Computed values

| Crystal | Space group | Method | Remark | Result |
|---|---|---|---|---|
| 1T-GeS2 | P-3m1 | rev-vdW-DF2 | - | volume of the unit cell (3 atoms) 59.58 Å³; volume per atom 19.86 Å³ |
| Ba2Mg5Ag5 intermetallic | No. 47 | WC | - | volume of the unit cell (12 atoms) 290.7 Å³ |
| PVO4 | Cmmm | LDA | not the ground state | volume of the unit cell (12 atoms) 101.2 Å³; volume per atom 8.431 Å³ |
| Mg2SnGeO6 | No. 12 | rigid-ion Morse (force field) | - | volume of the unit cell 204.4 Å³; number of formula units Z 2; volume per atom 10.22 Å³ |